{"compound": "SrTaSbO6", "space_group": "#163", "system": "electrons as charge carriers", "method": "HSE06+SOC", "300 K Seebeck coefficient when doped to 1e+18 carriers per cubic centimeter [uV/K]": -574, "300 K Seebeck coefficient when doped to 1e+19 carriers per cubic centimeter [uV/K]": -376, "300 K Seebeck coefficient when doped to 1e+20 carriers per cubic centimeter [uV/K]": -179, "300 K Seebeck coefficient when doped to 1e+21 carriers per cubic centimeter [uV/K]": -29}
{"compound": "LaAgF4", "space_group": "#123", "system": "hole carriers", "method": "r2SCAN+SOC", "remark": "The holes are so heavy that they may hop rather than move in bands, which the calculation assumes", "300 K Seebeck coefficient when doped to 1e+18 carriers per cubic centimeter [uV/K]": 813, "300 K Seebeck coefficient when doped to 1e+19 carriers per cubic centimeter [uV/K]": 615, "300 K Seebeck coefficient when doped to 1e+20 carriers per cubic centimeter [uV/K]": 417, "300 K Seebeck coefficient when doped to 1e+21 carriers per cubic centimeter [uV/K]": 223}
{"compound": "Tl2TeBr6", "space_group": "#128", "system": "hole carriers", "method": "HSE06+SOC", "300 K Seebeck coefficient when doped to 1e+18 carriers per cubic centimeter [uV/K]": 726, "300 K Seebeck coefficient when doped to 1e+19 carriers per cubic centimeter [uV/K]": 528, "300 K Seebeck coefficient when doped to 1e+20 carriers per cubic centimeter [uV/K]": 330, "300 K Seebeck coefficient when doped to 1e+21 carriers per cubic centimeter [uV/K]": 133}
{"compound": "scandium orthovanadate", "space_group": "#63", "system": "hole carriers", "method": "HSE06+SOC", "300 K Seebeck coefficient when doped to 1e+18 carriers per cubic centimeter [uV/K]": 721, "300 K Seebeck coefficient when doped to 1e+19 carriers per cubic centimeter [uV/K]": 522, "300 K Seebeck coefficient when doped to 1e+20 carriers per cubic centimeter [uV/K]": 324, "300 K Seebeck coefficient when doped to 1e+21 carriers per cubic centimeter [uV/K]": 129}